{"formula": "Sb2As", "sg": "C2/m", "case": "121Sb Mössbauer spectrum", "xc": "r2SCAN+rVV10", "⟨δ⟩ relative to InSb [mm/s]": -2.62}
{"formula": "Sr₂RhIr₃Sb₄", "sg": "P4̄m2", "case": "Sb-121 Moessbauer spectrometry", "xc": "r²SCAN", "⟨δ⟩ relative to InSb [mm/s]": 1.97}